Computed values

* Al₂TeO₆ (P4₂/mnm, #136): DFT (r2SCAN) rms displacement along one axis at 0 K (Al) 0.042 Å, rms displacement along one axis at 0 K (Te) 0.025 Å, rms displacement along one axis at 0 K (O) 0.049 Å
* BaLaCuS₃ (Pnma, #62): r²SCAN+rVV10 rms displacement along one axis at 0 K (Ba) 0.039 Å, rms displacement along one axis at 0 K (La) 0.036 Å, rms displacement along one axis at 0 K (Cu) 0.053 Å, rms displacement along one axis at 0 K (S) 0.052 Å
* BaSr₂CrO₅ (I4/mcm, #140): r²SCAN+U rms displacement along one axis at 0 K (Ba) 0.038 Å, rms displacement along one axis at 0 K (Sr) 0.040 Å, rms displacement along one axis at 0 K (Cr) 0.038 Å, rms displacement along one axis at 0 K (O) 0.067 Å
* C40 CrSi2 (P6222): DFT (r2SCAN) rms displacement along one axis at 0 K (Cr) 0.034 Å, rms displacement along one axis at 0 K (Si) 0.044 Å